Calculated properties

With r²SCAN+rVV10, we obtain for C12H7Cl3 (trichlorobiphenyl) (Cc) a unit-cell volume (88 atoms) of 1020 Å³.
With vdW-DF-C09, we obtain for VSi (P213) a conventional cell volume (8 atoms) of 105.0 Å³.
With HSE06 hybrid DFT, we obtain for weberite-type Ho3TaO7 a unit cell volume of 576.8 Å³ and a number of atoms in the cell of 44.
With DFT (PBEsol), we obtain for AgGaSe2 (AGSe) (P-4m2) a volume of the conventional unit cell (Z = 1) of 97.21 Å³ and a volume per atom of 24.30 Å³.
With r2SCAN meta-GGA, we obtain for Ca5AgZn4 (P4/mmm) a unit cell volume of 245.2 Å³ and a number of atoms in the cell of 10.
With r²SCAN+rVV10, we obtain for NbRuCo2 (P4/mmm) a volume of the conventional unit cell (Z = 1) of 50.89 Å³.
Calculations on Sn2PbSiGe4 (Pm) with PET-OMat-S (machine-learned potential) yield a unit cell volume of 230.0 Å³ and a number of atoms in the cell of 8.
Calculations on Cs2SiSe4 (C2/m) with PBE+D3(BJ) yield a cell volume of 985.9 Å³ and a number of atoms in the cell of 28.
Calculations on Ba3LaTa4Ir4 (I4mm) with PET-MAD-S 1.6 (machine-learned potential) yield a volume of the unit cell of 648.1 Å³ and a number of formula units Z of 2.
With AM05, we obtain for RuPdSb (F-43m) a conventional cell volume of 217.0 Å³ and a number of atoms in the cell of 12.
Calculations on Tl3BiSnSe4 (P3m1) with r2SCAN meta-GGA yield a unit cell volume (Z = 1) of 274.3 Å³.
With DFT (PBEsol), we obtain for Ga4Sb3As (P3m1) a unit cell volume (8 atoms) of 216.3 Å³.
Calculations on AgInS2 (P-4m2) with r²SCAN+SOC yield a volume of the unit cell of 98.13 Å³ and a number of atoms in the cell of 4.
With CHGNet 0.3.0 (machine-learned potential), we obtain for Ga4BAs5 (I-4m2) a unit cell volume (Z = 2) of 424.9 Å³.
With r2SCAN meta-GGA, we obtain for Sc3RuCu2 (Cmmm) a volume of the unit cell (24 atoms) of 402.2 Å³.
Calculations on Ba2PrTaO6 (C2/m) with r2SCAN meta-GGA yield a volume of the conventional unit cell (Z = 2) of 320.8 Å³ and a volume per atom of 16.04 Å³.
With HSE06+D3, we obtain for chalcopyrite TlCuSe2 a unit-cell volume of 392.3 Å³ and a number of atoms in the cell of 16.
With DFT (PBEsol), we obtain for Li2Ba2SbAs (P-6m2) a cell volume V of 171.2 Å³ and a number of atoms in the cell of 6.
With Stillinger-Weber (force field), we obtain for Cd6SeS3Te2 (C2) a volume of the unit cell (Z = 2) of 674.8 Å³.
With WC, we obtain for LiNi2Cu9 (P-3m1) a cell volume of 133.2 Å³, a number of atoms in the cell of 12 and a volume per atom of 11.10 Å³.
Calculations on Ca16Pd3SnO24 (R-3) with r2SCAN meta-GGA yield a unit cell volume (hexagonal axes, Z = 3) of 1694 Å³.
With r2SCAN meta-GGA, we obtain for Co2MoSi3 (P-4m2) a unit cell volume of 80.06 Å³ and a number of formula units Z of 1.
With DFT (PBEsol), we obtain for In2SbAs (I-42d) a unit cell volume (16 atoms) of 500.8 Å³ and a volume per atom of 31.30 Å³.
With r2SCAN meta-GGA, we obtain for Be2InSi2N5 (Pna21) a unit-cell volume (40 atoms) of 383.2 Å³.